crystal, space group, system, functional, average Mössbauer isomer shift (IS) referenced to iridium metal [mm/s]
Ba2CaIr4Ge4, Cmcm, 193Ir Mössbauer spectroscopy, r2SCAN, -0.24
La3Ir3Si2, Pnma, 193Ir Mössbauer spectroscopy, r2SCAN, 1.31
Ca2MgIr4Ga3, P-4m2, 193Ir Mössbauer spectroscopy, r2SCAN, 0.54